## ZrHfC2 (space group #123)
derived from Eliashberg theory (on r²SCAN's linear response, with PBEsol's spin-orbit correction) results
depairing current density Jd of the defect-free crystal: 0.00 MA/cm²